crystal; space group; theory; result
hexagonal PtS2; P6_3mc; PBE+D3(BJ); "cell volume 111.1 Å³; number of formula units Z 2"
Fe2P-type Pd2Si; -; HSE06 hybrid DFT; "cell volume (9 atoms) 125.8 Å³; volume per atom 13.98 Å³"